With r²SCAN, we obtain for the niobium selenide NbSe4 (P4/mcc) a Se–Se nearest-neighbor distance of 2.52 Å and a dNN(Nb–Se) of 2.69 Å.
With r²SCAN, we obtain for the iron cobalt boride Fe7CoB16 (Pm) a ΔHf of -0.12 eV/atom.
Calculations on LiNbF6 (lithium hexafluoroniobate) (R-3) with r²SCAN (remark: without LO-TO splitting) yield a highest phonon wavenumber at q = 0 (without LO–TO splitting) of 686 cm⁻¹.
With r²SCAN + SOC, we obtain for CB electrons in strontium chromium nitride Sr3CrN3 (P63/m) (remark: The undoped crystal's own electrons and holes change the coefficient by 10 μV/K or more up to 10²⁰ per cm³ at 300 K, up to 10²¹ at 600 K and up to 10²¹ at 900 K, and the second set's often at heavier doping and lower temperature too. Those values, of which some even have their sign reversed, hang on the overlap, and on giving electrons and holes the same relaxation time. r2SCAN can close a real gap. HSE06 gives these bands no gap) a thermopower at 600 K for a doping level of 1e+18 cm⁻³ of -7 μV K⁻¹, a thermopower at 600 K for a doping level of 1e+19 cm⁻³ of -7 μV K⁻¹, a thermopower at 600 K for a doping level of 1e+20 cm⁻³ of -6 μV K⁻¹ and a thermopower at 600 K for a doping level of 1e+21 cm⁻³ of 7 μV K⁻¹.
Calculations on the rhodium boride Rh7B3 (P63mc) with r²SCAN yield a volume of 11.6 Å^3/atom.
Calculations on amorphous Al-Mg-Y-O-N (cation ratio Al:Mg:Y = 51:29:20, N/(N+O) = 0.23) with r²SCAN+rVV10 (remark: a learned potential made the glass) yield an electronic dielectric constant εel of 3.43 and a static dielectric constant (electronic + ionic) of 10.9.
With r²SCAN with HSE06 band edges, we obtain for a P_O center in alpha-alumina (R-3c) (at the chemical potential limit most favorable to the defect) (remark: further charges may be stable) an energy of defect formation with the Fermi level at the gap centre of 6.64 eV.
With r²SCAN, we obtain for CeHSe (P63/mmc) an energy separation between the spin-up and spin-down valence band maxima of 1.87 eV and a width of the fully spin-polarized energy window above the CBM of 0.24 eV.
With r²SCAN+rVV10, we obtain for Zn substituting for Ga (next to 4 As) in Ga5As4Sb (I-4) (1 in 20) (remark: doubtful: it includes the strain energy of another functional's geometry) an energy of substitution of 0.56 eV.
Calculations on the zirconium palladium aluminum silicide Zr3PdAl3Si2 (P-62m) with r²SCAN yield a volume of 17.0 Å^3/atom.
With r²SCAN, we obtain for intermetallic Zn5Pb (R32) (fixed Ni5Pb cell) a lowest zone-center optical phonon frequency (negative if imaginary) of -27.91 cm⁻¹.
With r²SCAN+rVV10, we obtain for the niobium carbide (001) (rock salt structure)/CuZn(110) interface an ideal work of separation of 1.92 J/m^2, a work of adhesion Wad (at most 2γ_metal) of 1.92 J/m^2, a Young's contact angle of 79 degrees and an equilibrium interface separation deq of 2.26 Å.
Calculations on γ-TeO2 (P212121) with r²SCAN (remark: signs depend on the cell's orientation) yield a r41 (ionic) of 1.43 pm/V, a r52 (ionic) of 0.85 pm/V and a r63 (ionic) of 0.66 pm/V.
With r²SCAN, we obtain for intermetallic Ho4CoCd (F-43m) a reflectance trough wavelength of 610 nm and a reflectance R(λ_dip) of 51 %.
With r²SCAN+rVV10, we obtain for Fr5I2Cl3 (C2/m) a volume of 50.6 Å^3/atom.
Calculations on Zr6CO5 (P4/mmm) with SevenNet-l3i5 (machine-learned potential) yield a K0 of 223 GPa.